| formula | space group | case | functional | mean lattice thermal conductivity in r2SCAN at 300 K [W/(m K)] | lattice thermal conductivity in its worst direction at 300 K by the Boltzmann equation in r2SCAN [W/(m K)] | ratio of the best direction's lattice thermal conductivity to the worst's at 300 K by the Boltzmann equation in r2SCAN | mean width of the phonons, as a share of their frequency, at 300 K by the Boltzmann equation in r2SCAN [%] | share of the lattice thermal conductivity that is tunnelling between modes at 300 K by the Boltzmann equation in r2SCAN [%] |
|---|---|---|---|---|---|---|---|---|
| CdZn4Te5 | I-4 | temperature: 300 | Boltzmann equation in r2SCAN | 8 | 7.52 | 1.10 | 1.09 | 1.40 |
| pyrochlore lanthanum hafnate | Fd3̄m | temperature: 300 | Boltzmann equation in r2SCAN | 3 | 2.96 | 1.00 | 4.05 | 19.51 |